Calculated properties

Q: What does r2SCAN give for Fe4Pt5Ga in P4/mmm?
A: The unit cell volume is 140.6 Å³ and the number of formula units Z is 1.

Task: estimate the PBE result for GeC4Si3 in P3m1, No. 156.
Answer: unit cell volume 89.39 Å³ and number of formula units Z 1

Task: estimate the vdW-DF2 result for IrIn2 in C2/m.
Answer: unit cell volume 287.7 Å³ and number of formula units Z 4

Task: estimate the PET-OMAD-S (machine-learned potential) result for WC-type ruthenium monoboride.
Answer: volume of the unit cell (Z = 1) 19.81 Å³

Q: What does r2SCAN give for La2Pt2O7 in Fd-3m, No. 227?
A: The unit cell volume (Z = 8) is 1170 Å³.

Q: What does rVV10 give for CaCdF2Cl2 in P2/m, No. 10?
A: The volume of the conventional unit cell (12 atoms) is 239.3 Å³.

Task: estimate the HSE06 result for Zn4IrCu in I4/mmm, No. 139.
Answer: unit cell volume (Z = 2) 200.6 Å³ and volume per atom 16.71 Å³

Task: estimate the MACE-MPA-0 (machine-learned potential) result for PbSb2O6 in P-31m.
Answer: unit cell volume (Z = 1) 137.6 Å³ and volume per atom 15.29 Å³

Task: estimate the PBEsol result for CaAg2 in Imma.
Answer: volume of the unit cell (Z = 4) 267.4 Å³

Task: estimate the PET-OMat-S (machine-learned potential) result for CuInO2 in P4mm.
Answer: cell volume (Z = 1) 53.55 Å³

Task: estimate the r2SCAN+D3(BJ) result for Sc3AlO6 in R-3.
Answer: conventional cell volume (hexagonal axes) 653.2 Å³, number of atoms in the cell 60 and volume per atom 10.89 Å³

Task: estimate the rev-vdW-DF2 result for GaN (gallium(III) nitride) in P6_3/mmc, No. 194.
Answer: cell volume (Z = 2) 62.73 Å³

Task: estimate the SevenNet-l3i5+D3(BJ) (machine-learned potential) result for K2CaIBr3 in Cm, No. 8.
Answer: cell volume 478.0 Å³ and number of atoms in the cell 14

Task: estimate the PBEsol result for WTi3O8 in C2/m (remark: doubtful).
Answer: conventional cell volume 254.6 Å³ and number of atoms in the cell 24

Task: estimate the MS2 result for W3Te4 in P6_3/m, No. 176.
Answer: cell volume V 321.2 Å³ and number of formula units Z 2

Q: What does r2SCAN give for HfMo2N3 in P-3m1?
A: The unit cell volume (Z = 1) is 63.55 Å³.

Task: estimate the PBEsol result for KNa3S4O10 in Pm, No. 6.
Answer: cell volume V (18 atoms) 296.9 Å³

Task: estimate the B3LYP+SOC result for Ge7S5Se2 in R-3m.
Answer: volume of the conventional unit cell (hexagonal axes) 923.1 Å³, number of atoms in the cell 42 and volume per atom 21.98 Å³

Q: What does HSE06 give for SnS (tin(II) sulfide) in I4/m, No. 87?
A: The cell volume V is 495.7 Å³ and the number of formula units Z is 8.

Task: estimate the PBEsol result for MgZnO2 in Cm, No. 8.
Answer: cell volume V 189.1 Å³ and number of formula units Z 4

Task: estimate the PET-OMAD-S (machine-learned potential) result for ordered In0.5Ga0.5Bi in P3m1, No. 156.
Answer: cell volume (4 atoms) 139.1 Å³

Task: estimate the PBEsol result for MoN (molybdenum mononitride) in P6_3/mmc, No. 194.
Answer: cell volume V 78.48 Å³ and number of atoms in the cell 8

Q: What does PET-MAD-S 1.6 (machine-learned potential) give for Nb2AlC MAX phase in P63/mmc?
A: The unit cell volume is 116.4 Å³ and the number of atoms in the cell is 8.

Task: estimate the HSEsol result for Ca12Al14O33 (C12A7) in I-4, No. 82.
Answer: volume of the conventional unit cell 1682 Å³ and number of atoms in the cell 118